Calculations on valence-band holes in weberite-type Ag2O7Te2 with HSE06 + SOC (remark: The holes are so heavy that they may hop rather than move in bands, which the calculation assumes) yield a highest power factor over relaxation time (300 K) of 11 ×10¹⁰ W/(m K² s), a highest power factor over relaxation time (600 K) of 14 ×10¹⁰ W/(m K² s) and a highest power factor over relaxation time (900 K) of 15 ×10¹⁰ W/(m K² s). With DFT-PBEsol, we obtain for Mg3SSe2 [Immm] (ε_biax = -1% in the (001) plane) (remark: without LO-TO splitting) a top optical phonon of 264 cm⁻¹.